Task: estimate the r2SCAN result for MnPa2SeS4 in C2/m, monoclinic.
Answer: energy above hull 37 meV/atom, cohesive energy 5.44 eV/atom, states at Fermi level 0.09 per eV per atom, unenhanced Sommerfeld coefficient 1.76 mJ/(mol K²), density 7.11 g/cm³ and formation energy with spin-orbit coupling -1.654 eV/atom

Task: estimate the PBEsol+DMFT result for TiNb2Cu in P4mm, tetragonal.
Answer: electronic heat capacity coefficient γ 10.124 mJ/(mol K²)

Q: What does r2SCAN give for Ca2Ni3IrAs4 in P-4m2, tetragonal?
A: The energy above hull is 35 meV/atom, the cohesive energy is 4.37 eV/atom, the states at Fermi level is 0.53 per eV per atom, the unenhanced Sommerfeld coefficient is 12.5 mJ/(mol K²), the density is 7.51 g/cm³ and the formation energy with spin-orbit coupling is -0.694 eV/atom.

Q: What does r2SCAN give for CuSn with 3/10 of the Cu sublattice occupied by Ni and 5/10 of the Sn sublattice by Al (remark: it fails the test of stability)?
A: The volume change on forming from the elements is -3.18 %, the heat of formation is -0.1205 eV/atom and the energy above competing phases is 0.1703 eV/atom.

Task: estimate the r2SCAN result for BaZnIn in P63/mmc, hexagonal.
Answer: energy above hull 60 meV/atom, cohesive energy 2.38 eV/atom, states at Fermi level 0.25 per eV per atom, unenhanced Sommerfeld coefficient 1.80 mJ/(mol K²) and density 5.65 g/cm³

Task: estimate the r2SCAN result for Ba5Ga5Ge in P-6m2, hexagonal.
Answer: energy above hull 25 meV/atom, cohesive energy 3.12 eV/atom, states at Fermi level 0.44 per eV per atom, unenhanced Sommerfeld coefficient 11.4 mJ/(mol K²) and density 5.53 g/cm³

Q: What does PET-OMAD-S (machine-learned potential) give for Cu3TaSe2Te2 in Cmm2?
A: The lowest optical phonon at the zone centre (negative if imaginary) is 62.67 cm⁻¹, the mean linear thermal expansion coefficient at 300 K is 10.86 10⁻⁶/K, the mean Grüneisen parameter at 300 K is 0.691, the heat capacity at constant pressure at 300 K is 192.00 J/(mol K) and the entropy at 298.15 K is 308.00 J/(mol K).

Task: estimate the r2SCAN result for Zr2RhPd5 in Pbam, orthorhombic.
Answer: energy above hull 0.0 meV/atom, cohesive energy 5.50 eV/atom, states at Fermi level 0.35 per eV per atom, unenhanced Sommerfeld coefficient 6.56 mJ/(mol K²) and density 10.71 g/cm³

Task: estimate the r2SCAN result for YMg14Ni in Amm2, orthorhombic.
Answer: energy above hull 74 meV/atom, cohesive energy 2.03 eV/atom, states at Fermi level 0.43 per eV per atom, unenhanced Sommerfeld coefficient 16.2 mJ/(mol K²) and density 2.28 g/cm³

Task: estimate the r2SCAN result for YFe2Si2 in I4/mmm, tetragonal.
Answer: vibrational entropy (50 K) 6.0 J/(mol K), vibrational entropy (100 K) 31.0 J/(mol K), vibrational entropy (200 K) 85.0 J/(mol K), vibrational entropy (298 K) 126.5 J/(mol K), vibrational entropy (600 K) 208.0 J/(mol K) and vibrational entropy (1000 K) 270.5 J/(mol K)

Task: estimate the r2SCAN result for PdPtSi2 in P21/m, monoclinic.
Answer: energy above hull 0.0 meV/atom, cohesive energy 5.39 eV/atom, states at Fermi level 0.24 per eV per atom, unenhanced Sommerfeld coefficient 2.24 mJ/(mol K²), density 9.94 g/cm³ and formation energy with spin-orbit coupling -0.603 eV/atom

Q: What does r2SCAN give for Zr4RuPd in P4/mmm?
A: The energy above hull is 22 meV/atom, the cohesive energy is 5.99 eV/atom, the states at Fermi level is 0.83 per eV per atom, the unenhanced Sommerfeld coefficient is 11.70 mJ/(mol K²) and the density is 8.11 g/cm³.